Crystal & Symmetry & Theory & Remark & Result \\
\hline
SbSeTe & #12 & HSE06+SOC & - & intrinsic conductivity normalised by the relaxation time τ at 300 K 0.030 ×10¹⁸ per Ω m s; intrinsic conductivity normalised by the relaxation time τ at 600 K 0.72 ×10¹⁸ per Ω m s; intrinsic conductivity normalised by the relaxation time τ at 900 K 3.0 ×10¹⁸ per Ω m s \\
Cu$_2$HgS$_2$SiTe$_2$ & #5 & r2SCAN+SOC & The undoped crystal's own electrons and holes change the coefficient by 10 μV/K or more up to 10¹⁸ per cm³ at 600 K and up to 10¹⁹ at 900 K, and the second set's often at heavier doping and lower temperature too. Those values, of which some even have their sign reversed, hang on the gap, and on giving electrons and holes the same relaxation time. r2SCAN usually makes a gap too narrow. HSE06 gives these bands a gap of 0.96 eV & smallest principal value of intrinsic σ/τ at 300 K 0.00056 ×10¹⁸ per Ω m s; smallest principal value of intrinsic σ/τ at 600 K 0.058 ×10¹⁸ per Ω m s; smallest principal value of intrinsic σ/τ at 900 K 0.39 ×10¹⁸ per Ω m s \\
ErB2C2 & P4/mbm & HSE & - & intrinsic conductivity normalised by the relaxation time τ at 300 K 640 ×10¹⁸ per Ω m s; intrinsic conductivity normalised by the relaxation time τ at 600 K 630 ×10¹⁸ per Ω m s; intrinsic conductivity normalised by the relaxation time τ at 900 K 630 ×10¹⁸ per Ω m s \\